## YPdGa2 (Cmcm, #63)
PET-MAD-S 1.6 (machine-learned potential) results
volume of the conventional unit cell: 293.1 Å³
number of formula units Z: 4
volume per atom: 18.32 Å³

## Cu2HgSiSeTe3 (Cm, #8)
HSE06 results
unit-cell volume: 429.1 Å³
number of atoms in the cell: 16

## antiperovskite Ti3AlN
r2SCAN results
volume of the conventional unit cell (5 atoms): 69.50 Å³

## Zn2Pb2SSe3 (P3m1)
HSE06 results
unit cell volume: 233.4 Å³
number of formula units Z: 1